DFT results

Crystal, Space group, System, Theory, Remark, Result
orthorhombic perovskite lead(II) zirconate, "Pbam, #55", "Cl_O defect, site 4f at 0 0.5 0.27, in the growth that favours it most", r2SCAN with HSE06 band edges, further charges may be stable, formation energy at the VBM for charge state +1 -0.10 eV; formation energy at the VBM for charge state -1 7.16 eV
BiSbTe3, "R3m, #160", "Sb_Bi defect, in the growth that favours it most", r2SCAN+rVV10 with HSE06 band edges, -, formation energy at the VBM for charge state 0 -0.01 eV
Na2CaP2S6·8H2O, "C2/c, #15", "F_O defect, site 8f at 0.01 0.04 0.65, in equilibrium with the phases into which the crystal would decompose", r2SCAN+rVV10 with HSE06 band edges, -, formation energy at the VBM for charge state +1 -0.14 eV; formation energy at the VBM for charge state 0 2.47 eV; formation energy at the VBM for charge state -1 4.10 eV
Zn2Si2SbAs3, "C2, #5", "O_As defect, site 4c at 0.25 0.27 0.74, in the growth that favours it most", r2SCAN with HSE06 band edges, -, formation energy at the VBM for charge state +1 1.71 eV; formation energy at the VBM for charge state 0 2.79 eV; formation energy at the VBM for charge state -1 3.33 eV
Ca3In2Si3O12, "Ia-3d, #230", "Dy_Ca defect, in the growth that favours it most", r2SCAN with HSE06 band edges, further charges may be stable, formation energy at the VBM for charge state +1 -3.42 eV; formation energy at the VBM for charge state -1 7.82 eV
ZnTi(BO3)2, P21/c, "Li on Zn's site, in the growth that favours it most", r2SCAN with HSE06 band edges, further charges may be stable, formation energy at the VBM for charge state +1 2.11 eV; formation energy at the VBM for charge state 0 1.65 eV; formation energy at the VBM for charge state -1 2.65 eV
SrMgSi, "Pnma, #62", "Li_Sr defect, in the growth that favours it most", r2SCAN with HSE06 band edges, -, formation energy at the VBM for charge state 0 0.75 eV; formation energy at the VBM for charge state -1 0.76 eV
Ge(SO3)2, "P21/c, #14", "Al_Ge defect, in the growth that favours it most", r2SCAN with HSE06 band edges, further charges may be stable, formation energy at the VBM for charge state 0 1.38 eV; formation energy at the VBM for charge state -1 3.55 eV
copper(I) tetrathiophosphate, "Pmn21, #31", "Li_i defect, in the growth that favours it most", r2SCAN with HSE06 band edges, further charges may be stable, formation energy at the VBM for charge state +1 0.26 eV
calcium monoaluminate, "P21/m, #11", "Ca_i defect, in the growth that favours it most", r2SCAN with HSE06 band edges, further charges may be stable, formation energy at the VBM for charge state +2 -4.75 eV
AlTaO4, I41md, "Ta on Al's site, in the growth that favours it most", r2SCAN with HSE06 band edges, -, formation energy at the VBM for charge state +2 -6.36 eV; formation energy at the VBM for charge state +1 -3.01 eV; formation energy at the VBM for charge state -1 4.42 eV; formation energy at the VBM for charge state -2 8.46 eV
Cu3AsS4, I-42m, "Mg on Cu's site, site 2a at 0 0 0, in the growth that favours it most", r2SCAN with HSE06 band edges, further charges may be stable, formation energy at the VBM for charge state +1 0.38 eV
Ca5Si2N6, "C2/m, #12", "Al_Si defect, site 4i at 0.33 0 0.43, in the growth that favours it most", r2SCAN with HSE06 band edges, further charges may be stable, formation energy at the VBM for charge state 0 1.21 eV; formation energy at the VBM for charge state -1 1.76 eV
Mg3N2, Ia-3, "P on N's site, site 8a at 0 0 0, in the growth that favours it most", r2SCAN with HSE06 band edges, -, formation energy at the VBM for charge state +2 0.77 eV; formation energy at the VBM for charge state +1 1.06 eV; formation energy at the VBM for charge state 0 1.77 eV
KH, Fm-3m, "H vacancy, in equilibrium with the phases into which the crystal would decompose", r2SCAN with HSE06 band edges, -, formation energy at the VBM for charge state +1 -2.25 eV; formation energy at the VBM for charge state 0 0.54 eV; formation energy at the VBM for charge state -1 4.92 eV
CaZr2TeO8, "Cmmm, #65", "F_O defect, site 4i at 0 0.32 0, in the growth that favours it most", r2SCAN with HSE06 band edges, -, formation energy at the VBM for charge state +1 -1.79 eV; formation energy at the VBM for charge state -1 4.72 eV